DFT results

Compound, Symmetry, System, lab value, Theory, Remark, E_vac − EF [eV]
(100) monoclinic BaGa₂Pt₂ surface, P2₁/c, terminated by Ga over Pt and Ba, -, DFT (r2SCAN), -, 4.04
(101) tetragonal B₃Fe₅ surface, I4/mcm, -, -, DFT (r2SCAN), -, 4.59
GaInSSe₂, -, "sheet, bilayer, parallel stacking, Se over In", -, rev-vdW-DF2, "doubtful: the k-mesh, or the interpolation on it, may be too coarse", 4.36
(0001) hexagonal Nb₃Se₆V surface, P6₃22, terminated by 3 Se over 3 Nb, -, DFT (r2SCAN), -, 5.72
(101) orthorhombic AuCaSi surface, Imm2, terminated by Ca over 2 Si, -, DFT (r2SCAN), -, 2.24
(111) tetragonal AgCd₃ surface, I4/mmm, -, -, DFT (r2SCAN), -, 4.09
(0001) niobium indium carbide MAX phase surface, P6₃/mmc, terminated by In over Nb, -, DFT (r2SCAN), -, 4.08
(0001) trigonal Ag₆CaGe₂ surface, P3̄m1, -, -, r2SCAN+rVV10, -, 2.34
(001) orthorhombic YZn₆Zr₅ surface, Immm, 14.1 Å thick film, -, WC, -, 3.34
(110) antiperovskite CSc₃Tl surface, -, -, -, DFT (r2SCAN), -, 2.43
(001) tetragonal Mo₂RuTi₂ surface, I4/mmm, terminated by Ti over Ru, -, DFT (r2SCAN), -, 3.89
Zr4Ir, I4/m, (121) surface, -, r2SCAN+rVV10, -, 4.11
(101) tetragonal BaInPdPtTl surface, P4/nmm, -, -, DFT (r2SCAN), -, 2.66
(101̄1) hexagonal vanadium(III) nitride surface, P6₃/mmc, -, VN (Fm-3m): work function = 2.75 eV (thermionic emission), DFT (r2SCAN), -, 4.32
(107) tetragonal Cr₃N₈Th₄ surface, I4/mmm, -, -, DFT (PBEsol), -, 3.73
(0001) trigonal OTi₃ surface, P3̄1c, terminated by half a plane of O over 3 Ti, -, DFT (r2SCAN), -, 4.23